{"compound": "Zr2CuAuGa2", "space_group": "P3m1", "method": "r2SCAN", "N(E_F) with SOC [per eV per atom]": 0.27}
{"compound": "ScCuTlSe3", "space_group": "P2_1/m", "method": "r2SCAN+rVV10", "N(E_F) with SOC [per eV per atom]": 0.44}
{"compound": "Cu2Pt3Fe3", "space_group": "Immm", "method": "r2SCAN", "N(E_F) with SOC [per eV per atom]": 0.44, "cohesive energy including spin-orbit coupling [eV atom⁻¹]": 4.83}
{"compound": "Co3TaB2", "space_group": "P6/mmm", "method": "r2SCAN", "N(E_F) with SOC [per eV per atom]": 0.46, "cohesive energy including spin-orbit coupling [eV atom⁻¹]": 5.96}
{"compound": "AuCu4", "space_group": "Immm", "method": "r2SCAN", "N(E_F) with SOC [per eV per atom]": 0.28}
{"compound": "Pd6Au5Sn", "space_group": "Immm", "method": "r2SCAN", "N(E_F) with SOC [per eV per atom]": 0.26}
{"compound": "MnNaRb2I6", "space_group": "R-3m", "method": "r2SCAN+U+rVV10", "N(E_F) with SOC [per eV per atom]": 0.46}
{"compound": "Sc3IrC4", "space_group": "C2/m", "method": "r2SCAN", "N(E_F) with SOC [per eV per atom]": 0.17, "cohesive energy including spin-orbit coupling [eV atom⁻¹]": 6.73}
{"compound": "HgAg4F12", "space_group": "Immm", "method": "r2SCAN", "N(E_F) with SOC [per eV per atom]": 0.12}
{"compound": "Li2AuTl", "space_group": "F-43m", "method": "r2SCAN", "N(E_F) with SOC [per eV per atom]": 0.30}
{"compound": "InIr2Fe4Si", "space_group": "P-4m2", "method": "r2SCAN", "N(E_F) with SOC [per eV per atom]": 0.59}
{"compound": "Zn2Pt2Ca3P4", "space_group": "P-3m1", "method": "r2SCAN", "N(E_F) with SOC [per eV per atom]": 0.24, "cohesive energy including spin-orbit coupling [eV atom⁻¹]": 4.06}
{"compound": "kagome SnFe", "space_group": "P6/mmm", "method": "r2SCAN", "N(E_F) with SOC [per eV per atom]": 0.46}
{"compound": "AuAgPt2", "space_group": "R-3m", "method": "r2SCAN", "N(E_F) with SOC [per eV per atom]": 0.44}
{"compound": "AlHf2Ge3", "space_group": "Amm2", "method": "r2SCAN", "N(E_F) with SOC [per eV per atom]": 0.22}
{"compound": "PaLaK2Te4", "space_group": "P2/m", "method": "r2SCAN+rVV10", "N(E_F) with SOC [per eV per atom]": 0.33}